r2SCAN gives Na2MgHfTe4 (P2/m) a mean Hf-site bond distance (CN = 6) of 2.916 angstrom.